Simulation summary

Q: What does r2SCAN+rVV10 give for I4/mmm TaNi2(001) on Pnma Pd3B(110)?
A: The work of separation per unit area is 4.06 J/m^2, the minimum atom–atom distance between film and substrate is 1.92 Å and the contact potential difference (CPD) is 0.253 eV.

Q: What does r2SCAN+SOC give for p-type carriers in triclinic VSbO₂F₆ in P1̄, no. 2 (remark: The holes are so heavy that they may hop rather than move in bands, which the calculation assumes)?
A: The Seebeck coefficient S at T = 600 K and doping concentration 1e+18 cm⁻³ is 780 μV K⁻¹, the Seebeck coefficient S at T = 600 K and doping concentration 1e+19 cm⁻³ is 582 μV K⁻¹, the Seebeck coefficient S at T = 600 K and doping concentration 1e+20 cm⁻³ is 383 μV K⁻¹ and the Seebeck coefficient S at T = 600 K and doping concentration 1e+21 cm⁻³ is 176 μV K⁻¹.